Calculated properties

1. YCo4Ga intermetallic (F-43m), -3% uniaxial strain along [001]: rMS-RPBEl volume 14 Å³ per atom
2. silver niobium sulfide AgNbS3 (Cmcm), conduction electrons: HSE06 + spin-orbit coupling peak relaxation-time-normalized power factor at 300 K with S at least 100 μV K⁻¹ in absolute value 3.1 ×10¹⁰ W/(m K² s), peak relaxation-time-normalized power factor at 600 K with S at least 100 μV K⁻¹ in absolute value 8.7 ×10¹⁰ W/(m K² s), peak relaxation-time-normalized power factor at 900 K with S at least 100 μV K⁻¹ in absolute value 20 ×10¹⁰ W/(m K² s)